compound & space group & system & theory & remark & result \\
\hline
tetragonal LaPd$_{2}$Si$_{2}$ & I4/mmm & - & DFT (r2SCAN) & - & La phonon band center 113 cm^-1; Pd phonon band center 109 cm^-1; Si phonon band center 269 cm^-1 \\
tetragonal Ga$_{2}$SiSe & I$\bar{4}$2d & (100)-plane biaxial strain: +0.5% & DFT (r2SCAN) & - & total (electronic + ionic) dielectric constant 14 \\
zircon-type YVO$_{4}$ & - & - & DFT (r2SCAN) & - & self-trapping energy for holes 0.35 eV; hole polaron level above the VBM 0.83 eV \\
cubic TaMoNiAl & F$\bar{4}$3m & uniaxially strained by +1.5% along [001] & DFT-PBEsol & - & density of states N(E) averaged over approximately E$_{F}$ ± 0.2 eV 0.514 states/eV per atom; ⟨v$_{F}$⟩ 2.348 10⁵ m/s; strain energy per atom 1.688 meV per atom; uniaxial normal stress (compression negative) 2.467 GPa \\
monoclinic PtRu$_{2}$(NH$_{3}$)$_{10}$Cl$_{10}$ & C2/m & - & r2SCAN+rVV10 & - & modulus of the Ru atomic spin moment with SO coupling 0.66 μB; spin contribution to the total magnetic moment with SOC 1.98 μB per formula unit \\
Ca$_{0.5}$Pb$_{0.5}$Zr$_{0.5}$Hf$_{0.5}$O$_{3}$/LaAl$_{0.5}$Sc$_{0.5}$O$_{3}$ heterostructure, pseudomorphic on KTaO$_{3}$(001) & - & - & a dielectric-dependent hybrid+SOC & this method failed a lab check: barrier for electrons & conduction-band offset (LaAl$_{0.5}$Sc$_{0.5}$O$_{3}$ minus Ca$_{0.5}$Pb$_{0.5}$Zr$_{0.5}$Hf$_{0.5}$O$_{3}$) 0.749 eV \\
monoclinic MgCd$_{3}$SeTe$_{3}$ & Pm & - & DFT (LDA) & - & CBM effective mass 0.06 m_0 \\
orthorhombic LaY$_{3}$Sb$_{3}$Bi & Immm & - & DFT (r2SCAN) & - & La$_{4}$Sb$_{3}$Bi–Y$_{4}$Sb$_{3}$Bi mixing energy (I4/mmm endmembers as reference) 22.45 meV per atom \\